Simulation summary

## NdH2I (space group R-3m)
r²SCAN+rVV10 results
EFG tensor eigenvalue V<sub>zz</sub> for I: 8.09 ×10²¹ V/m²
iodine electric field gradient (EFG) asymmetry parameter: 0.00
modulus of the iodine nuclear quadrupole coupling e²Qq/h: 135 MHz
highest I NQR frequency: 40.4 MHz